{"compound": "Na2CaHfS4", "space_group": "P2/m", "method": "DFT (r2SCAN)", "volume [Å³/atom]": 21.5}